Computed values

At the LAK level, half-Heusler HfPdSn [F-43m] shows a unit cell volume of 263.4 Å³ and a number of atoms in the cell of 12.